Calculated properties

Q: What does r2SCAN+rVV10 with HSE06 band edges give for the CaO (001)/Rh (001) interface?
A: The n-SBH is 2.72 eV.